Simulation summary

According to DFT-r2SCAN, AgAu2 (#71) has a nearest-neighbour Ag–Ag distance of 2.89 angstrom and a nearest-neighbour Au–Au distance of 2.89 angstrom.

According to r²SCAN+rVV10, Ag2SnTe2Se (#36) has a minimum tin–selenium bond distance d_min of 2.63 angstrom, a minimum silver–selenium bond distance d_min of 2.66 angstrom and a minimum tin–tellurium bond distance d_min of 2.72 angstrom.

At the r²SCAN+rVV10 level, Ba3La4Te8 (#12) shows a minimum lanthanum–tellurium bond distance d_min of 3.21 angstrom and a minimum barium–tellurium bond distance d_min of 3.33 angstrom.

According to DFT-r2SCAN, KGe (#142) has a nearest-neighbour Ge–Ge distance of 2.56 angstrom and a minimum potassium–germanium bond distance d_min of 3.50 angstrom.

According to DFT-r2SCAN, IrPd2Zn5 (#139) has a minimum palladium–zinc bond distance d_min of 2.61 angstrom, a minimum iridium–zinc bond distance d_min of 2.68 angstrom and a nearest-neighbour Zn–Zn distance of 2.68 angstrom.

At the DFT-r2SCAN level, NiPd3Ga2 (#72) shows a minimum nickel–gallium bond distance d_min of 2.42 angstrom and a minimum palladium–gallium bond distance d_min of 2.47 angstrom.

At the DFT-r2SCAN level, LaNb2Ga4 (#139) shows a nearest-neighbour Ga–Ga distance of 2.64 angstrom, a nearest-neighbour Nb–Nb distance of 2.80 angstrom and a minimum lanthanum–gallium bond distance d_min of 2.99 angstrom.

At the DFT-r2SCAN level, LaMgSn (#194) shows a minimum magnesium–tin bond distance d_min of 2.88 angstrom and a minimum lanthanum–magnesium bond distance d_min of 3.47 angstrom.

At the DFT-r2SCAN level, MnCo3Ga2 (#164) shows a minimum cobalt–gallium bond distance d_min of 2.40 angstrom and a minimum manganese–cobalt bond distance d_min of 2.45 angstrom.

At the DFT-r2SCAN level, DyCu2InO4 (#164) shows a minimum copper–oxygen bond distance d_min of 1.81 angstrom, a minimum indium–oxygen bond distance d_min of 2.22 angstrom and a minimum dysprosium–oxygen bond distance d_min of 2.25 angstrom.

According to DFT-r2SCAN, LaRhZnIn3 (#51) has a minimum rhodium–zinc bond distance d_min of 2.49 angstrom, a minimum rhodium–indium bond distance d_min of 2.80 angstrom and a minimum lanthanum–rhodium bond distance d_min of 3.14 angstrom.

At the DFT-r2SCAN level, HfPt2Ag (P4/mmm) shows a minimum hafnium–platinum bond distance d_min of 2.82 angstrom and a minimum platinum–silver bond distance d_min of 2.83 angstrom.